According to DFT (PBEsol), Cs2RbBr3 in P-3m1 has a unit cell volume (6 atoms) of 266.4 Å³.
At the DFT (r2SCAN) level, Ti5Ga3 intermetallic in I4/mcm shows a volume of the conventional unit cell (32 atoms) of 518.2 Å³.
According to PET-OMat-S (machine-learned potential), GST124 in R-3m has a conventional cell volume (hexagonal axes) of 629.7 Å³, a number of atoms in the cell of 21 and a volume per atom of 29.99 Å³.
At the DFT (r2SCAN) level, Fe5RuAl6 intermetallic in P2/m shows a cell volume V of 149.6 Å³ and a number of formula units Z of 1.
At the DFT (PBEsol) level, cadmium mercury zinc telluride (CdHgZnTe3) in P3m1 shows a unit cell volume (6 atoms) of 193.2 Å³.
At the DFT (PBEsol) level, PbSi5GeC5 in Cm shows a unit-cell volume (24 atoms) of 310.7 Å³.
According to DFT (PBEsol), Ru2CuAl6 intermetallic in Immm has a cell volume V of 294.3 Å³ and a number of atoms in the cell of 18.
At the revTPSS level, In4Sb3P in P-43m shows a unit cell volume of 261.6 Å³ and a number of formula units Z of 1.
According to DFT (r2SCAN), TlNp2F8 in C2/m has a unit-cell volume of 348.9 Å³ and a number of atoms in the cell of 22.
According to DFT (PBEsol), CaCu3PdZn2 in Fmm2 has a volume of the conventional unit cell of 416.4 Å³ and a number of formula units Z of 4.
According to DFT (r2SCAN), HfH2Po in R3m has a volume of the conventional unit cell (hexagonal axes) of 176.4 Å³ and a number of formula units Z of 3.
According to r2SCAN+rVV10, rubidium neptunium plutonium telluride (Rb4NpPu3Te8) in R-3m has a volume of the conventional unit cell (hexagonal axes, 48 atoms) of 1853 Å³.
According to DFT (r2SCAN), Ca2Pd6BH in Fm-3m has a unit-cell volume (Z = 4) of 584.8 Å³ and a volume per atom of 14.62 Å³.
At the DFT (PBEsol) level, Al5P2As3 in Cm shows a volume of the unit cell of 436.9 Å³, a number of formula units Z of 2 and a volume per atom of 21.84 Å³.
At the vdW-DF2 level, CoPd8 intermetallic in I4/mmm shows a volume of the unit cell (Z = 2) of 297.7 Å³.
At the DFT (PBEsol) level, strontium stannate in P3m1 shows a unit cell volume of 68.56 Å³ and a number of formula units Z of 1.